Simulation summary

* Cu3N (Pm-3m), C on N's site, in equilibrium with the phases into which the crystal would decompose: r2SCAN with HSE06 band edges charge-state 0 formation energy (EF at the VB maximum) 1.94 eV, charge-state -1 formation energy (EF at the VB maximum) 2.13 eV
* BaCa5Te6 (C2/m), antisite Ba on the Ca sublattice (Ba_Ca), 4g site at (0, 0.33, 0), under growth conditions most favorable to the defect: r2SCAN+rVV10 with HSE06 band edges charge-state 0 formation energy (EF at the VB maximum) 0.31 eV
* SnB2O3F2 (P31m), N substituting for O (N_O), under the most favorable growth conditions for the defect: r2SCAN+rVV10 with HSE06 band edges (remark: further charges may be stable) charge-state 0 formation energy (EF at the VB maximum) 2.33 eV, charge-state -1 formation energy (EF at the VB maximum) 3.83 eV
* KLiYF5 (P2_1/c), F interstitial (F_i), under the most favorable growth conditions for the defect: r2SCAN with HSE06 band edges charge-state 0 formation energy (EF at the VB maximum) 1.73 eV, charge-state -1 formation energy (EF at the VB maximum) 4.03 eV
* Ag2CdSiSe4 (I-42m), missing Ag atom (V_Ag), under the most favorable growth conditions for the defect: r2SCAN+rVV10 with HSE06 band edges charge-state 0 formation energy (EF at the VB maximum) 0.51 eV, charge-state -1 formation energy (EF at the VB maximum) 0.60 eV
* SrCa4P8 (C2/m), missing P atom (V_P), Wyckoff position 4i (0.45, 0, 0.34), at the chemical potential limit that most favours the defect: r2SCAN with HSE06 band edges charge-state +3 formation energy (EF at the VB maximum) 1.01 eV, charge-state +2 formation energy (EF at the VB maximum) 0.42 eV, charge-state +1 formation energy (EF at the VB maximum) 0.39 eV, charge-state 0 formation energy (EF at the VB maximum) 2.23 eV, charge-state -1 formation energy (EF at the VB maximum) 4.16 eV
* ordered Mg0.75Zn0.25S (P-43m), Tm substituting for Zn (Tm_Zn), under the most favorable growth conditions for the defect: r2SCAN with HSE06 band edges (remark: further charges may be stable) charge-state +1 formation energy (EF at the VB maximum) -1.53 eV, charge-state 0 formation energy (EF at the VB maximum) 2.07 eV, charge-state -1 formation energy (EF at the VB maximum) 6.74 eV
* AuSbO3 (C2/m), N substituting for O (N_O), Wyckoff 8j, x = 0.13, y = 0.19, z = 0.33, at equilibrium with the decomposition phases: r2SCAN with HSE06 band edges (remark: The perfect crystal gains by a distortion that a defect or a carrier set off in another calculation, so it is probably unstable at 0 K, and these numbers are for the undistorted form) charge-state 0 formation energy (EF at the VB maximum) 4.08 eV, charge-state -1 formation energy (EF at the VB maximum) 4.25 eV
* KAuSe (Cmcm), missing K atom (V_K), under the most favorable growth conditions for the defect: r2SCAN+rVV10 with HSE06 band edges (remark: further charges may be stable) charge-state 0 formation energy (EF at the VB maximum) 1.49 eV, charge-state -1 formation energy (EF at the VB maximum) 1.57 eV
* shandite Co3InSnS2, Br substituting for S (Br_S), under the most favorable growth conditions for the defect: r2SCAN with HSE06 band edges charge-state +1 formation energy (EF at the VB maximum) 1.24 eV, charge-state 0 formation energy (EF at the VB maximum) 1.95 eV
* Ca3AlN3 (P2_1/c), La substituting for Ca (La_Ca), 4e (0.08, 0.14, 0.15), under optimal growth conditions for forming this defect: r2SCAN with HSE06 band edges (remark: further charges may be stable) charge-state +1 formation energy (EF at the VB maximum) -1.55 eV, charge-state -1 formation energy (EF at the VB maximum) 5.58 eV
* Li2ScIO6 (R3), C substituting for O (C_O), 9b lattice site, (x, y, z) = (0.01, 0.38, 0.45), host decomposition phases as chemical reservoirs: r2SCAN with HSE06 band edges (remark: further charges may be stable) charge-state +2 formation energy (EF at the VB maximum) 3.40 eV, charge-state +1 formation energy (EF at the VB maximum) 6.33 eV, charge-state 0 formation energy (EF at the VB maximum) 9.29 eV
* CsLiSO4 (Pnma), K on Cs's site, in the growth that favours it most: r2SCAN with HSE06 band edges (remark: The perfect crystal gains by a distortion that a defect or a carrier set off in another calculation, so it is probably unstable at 0 K, and these numbers are for the undistorted form) charge-state 0 formation energy (EF at the VB maximum) 0.34 eV, charge-state -1 formation energy (EF at the VB maximum) 7.57 eV
* ordered Mg0.5Zn0.5Se (Pna2_1), Se interstitial (Se_i), under the most favorable growth conditions for the defect: r2SCAN+rVV10 with HSE06 band edges charge-state +3 formation energy (EF at the VB maximum) 1.46 eV, charge-state +2 formation energy (EF at the VB maximum) 1.02 eV, charge-state +1 formation energy (EF at the VB maximum) 1.12 eV, charge-state 0 formation energy (EF at the VB maximum) 1.72 eV, charge-state -1 formation energy (EF at the VB maximum) 4.58 eV, charge-state -2 formation energy (EF at the VB maximum) 7.05 eV
* CdAlAsSe (R3m), Mg substituting for Al (Mg_Al), under the most favorable growth conditions for the defect: r2SCAN+rVV10 with HSE06 band edges charge-state 0 formation energy (EF at the VB maximum) 1.76 eV, charge-state -1 formation energy (EF at the VB maximum) 1.83 eV
* ZnSeO3 (Pnma), Zn interstitial (Zn_i), under the most favorable growth conditions for the defect: r2SCAN with HSE06 band edges (remark: further charges may be stable) charge-state +1 formation energy (EF at the VB maximum) 2.16 eV, charge-state 0 formation energy (EF at the VB maximum) 5.42 eV
* chalcopyrite CuAlS2 (I-42d), Si on Al's site, in the growth that favours it most: r2SCAN with HSE06 band edges charge-state +1 formation energy (EF at the VB maximum) -0.63 eV, charge-state -1 formation energy (EF at the VB maximum) 4.05 eV, charge-state -2 formation energy (EF at the VB maximum) 7.58 eV, charge-state -3 formation energy (EF at the VB maximum) 11.15 eV
* NaPO3NH3 (P63), S on N's site, in equilibrium with the phases into which the crystal would decompose: r2SCAN with HSE06 band edges charge-state +1 formation energy (EF at the VB maximum) -1.50 eV, charge-state -1 formation energy (EF at the VB maximum) 6.76 eV
* CdGaPS (R3m), Mg on Ga's site, in the growth that favours it most: r2SCAN with HSE06 band edges charge-state 0 formation energy (EF at the VB maximum) 1.98 eV, charge-state -1 formation energy (EF at the VB maximum) 2.04 eV
* Si2Se (Cmcm), Cl substituting for Se (Cl_Se), under the most favorable growth conditions for the defect: r2SCAN+rVV10 with HSE06 band edges charge-state +1 formation energy (EF at the VB maximum) 1.39 eV, charge-state 0 formation energy (EF at the VB maximum) 1.50 eV, charge-state -1 formation energy (EF at the VB maximum) 2.08 eV
* ZrP2S6 (P4_2/m), Cl substituting for S (Cl_S), lattice site 8k, frac. coords. 0.21 0.31 0.18, growth environment most conducive to this defect: r2SCAN with HSE06 band edges charge-state +1 formation energy (EF at the VB maximum) -0.25 eV, charge-state -1 formation energy (EF at the VB maximum) 3.07 eV
* BiInS3 (P2_1/m), antisite S on the In sublattice (S_In), under the most favorable growth conditions for the defect: r2SCAN+rVV10 with HSE06 band edges charge-state +1 formation energy (EF at the VB maximum) 0.76 eV, charge-state 0 formation energy (EF at the VB maximum) 1.55 eV, charge-state -1 formation energy (EF at the VB maximum) 2.60 eV
* AuInS (P2_1/c), Au interstitial (Au_i), under the most favorable growth conditions for the defect: r2SCAN with HSE06 band edges (remark: further charges may be stable) charge-state +3 formation energy (EF at the VB maximum) 0.81 eV, charge-state +2 formation energy (EF at the VB maximum) 0.60 eV, charge-state +1 formation energy (EF at the VB maximum) 0.36 eV, charge-state 0 formation energy (EF at the VB maximum) 1.73 eV
* ordered Hg0.75Cd0.25S (I-42m), antisite S on the Cd sublattice (S_Cd), under the most favorable growth conditions for the defect: r2SCAN+rVV10 with HSE06 band edges (remark: further charges may be stable) charge-state +4 formation energy (EF at the VB maximum) 0.99 eV, charge-state +3 formation energy (EF at the VB maximum) 0.77 eV, charge-state +2 formation energy (EF at the VB maximum) 0.75 eV, charge-state +1 formation energy (EF at the VB maximum) 0.95 eV, charge-state 0 formation energy (EF at the VB maximum) 1.57 eV
* Be2PN3 (Cmc2_1), Mg substituting for Be (Mg_Be), under the most favorable growth conditions for the defect: r2SCAN with HSE06 band edges (remark: further charges may be stable) charge-state +1 formation energy (EF at the VB maximum) 0.85 eV, charge-state 0 formation energy (EF at the VB maximum) 1.19 eV
* BaMo3O10 (P21/c), Ba vacancy, in the growth that favours it most: r2SCAN with HSE06 band edges charge-state +4 formation energy (EF at the VB maximum) -2.02 eV, charge-state +3 formation energy (EF at the VB maximum) -1.52 eV, charge-state +2 formation energy (EF at the VB maximum) -0.24 eV, charge-state +1 formation energy (EF at the VB maximum) 1.77 eV, charge-state 0 formation energy (EF at the VB maximum) 3.71 eV, charge-state -2 formation energy (EF at the VB maximum) 6.58 eV
* As2Se3 (Pnma), As interstitial (As_i), under the most favorable growth conditions for the defect: r2SCAN+rVV10 with HSE06 band edges (remark: further charges may be stable; The perfect crystal gains by a distortion that a defect or a carrier set off in another calculation, so it is probably unstable at 0 K, and these numbers are for the undistorted form) charge-state +3 formation energy (EF at the VB maximum) -1.23 eV, charge-state +1 formation energy (EF at the VB maximum) 0.49 eV
* ScSe2 (C2/m), S substituting for Se (S_Se), Wyckoff position 4i (0.19, 0, 0.72), at the chemical potential limit that most favours the defect: r2SCAN with HSE06 band edges charge-state 0 formation energy (EF at the VB maximum) 0.08 eV, charge-state -2 formation energy (EF at the VB maximum) 2.06 eV
* BaHfSi3O9 (P-6c2), N substituting for O (N_O), lattice site 6k, frac. coords. 0.42 0.28 0.25, growth environment most conducive to this defect: r2SCAN with HSE06 band edges (remark: further charges may be stable) charge-state 0 formation energy (EF at the VB maximum) 2.21 eV, charge-state -1 formation energy (EF at the VB maximum) 4.78 eV
* In4As3P (P-43m), As on In's site, in the growth that favours it most: r2SCAN+rVV10 with HSE06 band edges charge-state +2 formation energy (EF at the VB maximum) 0.66 eV, charge-state +1 formation energy (EF at the VB maximum) 0.94 eV, charge-state 0 formation energy (EF at the VB maximum) 1.58 eV, charge-state -1 formation energy (EF at the VB maximum) 3.21 eV
* MgCdSn2As4 (I-4), H interstitial defect (H_i), under the most favorable growth conditions for the defect: r2SCAN+rVV10 with HSE06 band edges charge-state +1 formation energy (EF at the VB maximum) 0.83 eV, charge-state 0 formation energy (EF at the VB maximum) 1.67 eV, charge-state -1 formation energy (EF at the VB maximum) 2.70 eV
* CsAgO (I4/mmm), missing O atom (V_O), under the most favorable growth conditions for the defect: r2SCAN+rVV10 with HSE06 band edges (remark: further charges may be stable) charge-state +1 formation energy (EF at the VB maximum) 0.88 eV, charge-state 0 formation energy (EF at the VB maximum) 1.57 eV